Computed values

Compound	Symmetry	System	Functional	Electronic heat capacity coefficient γ [mJ/(mol K²)]
TiCo4Ir3	I4/mmm	at 9 GPa	PBEsol+DMFT	131.28
trigonal CMgMoNb	#164	-	PBEsol+DMFT	8.028
cubic LiNi7	#225	-	PBEsol+DMFT	107.04
orthorhombic MgO4Ru	#30	-	PBEsol+DMFT	10.500
monoclinic Ca2Ge2Ir3P2Pd	#5	-	PBEsol+DMFT	10.93
tetragonal Cu4Ti3	#139	uniaxially strained by -1.6% along [001]	PBEsol+DMFT	15.505
tetragonal TaTiZn2	#123	-	PBEsol+DMFT	12.548
hexagonal AgAl3Ti2	#194	-	PBEsol+DMFT	20.724
Y2ScNi9	R-3m	at 1.5 GPa	PBEsol+DMFT	43.97
orthorhombic B4Fe2Mn	#71	-	PBEsol+DMFT	64.022
hexagonal GaPdSc(10-10) surface	#189	6.3 Å thick layer	PBEsol+DMFT	5.379
tetragonal CoGa2MgSr	#123	-	PBEsol+DMFT	13.005
orthorhombic AlGaNi2Pd2Pt2	#47	periodic 2/2 multilayer	PBEsol+DMFT	42.064
rhombohedral CoIr2Zr4	#166	under an applied pressure of 8 GPa	PBEsol+DMFT	22.827
hexagonal LaPRu	#194	-	PBEsol+DMFT	7.095
tetragonal AgCoSc2	#123	-	PBEsol+DMFT	12.128
tetragonal AlMnSi(001) surface	#129	11.4 Å thick layer	PBEsol+DMFT	30.30
rhombohedral Ga4Pd2Sc	#166	uniaxially strained by +1% along [11-20]	PBEsol+DMFT	5.985
Ti2Co7	-	(001) film, about 12 Å thick, with Ni for the outermost Co	PBEsol+DMFT	65.682
ScPdP	P-62m	-	PBEsol+DMFT	0.885
NbAg5	P4/mmm	-	PBEsol+DMFT	7.992
Ti2NbRh3	P4/mmm	(110) surface, 4.1 Å film	PBEsol+DMFT	23.130
Fe6AlSnC2	P4/mmm	P4/mmm order with 33% unlike pairs	PBEsol+DMFT	113.8
ScTiB4	Immm	-	PBEsol+DMFT	3.480